crystal	symmetry	functional	cell volume (6 atoms) [Å³]
AgCuIn	I4mm, #107	HSE06	103.3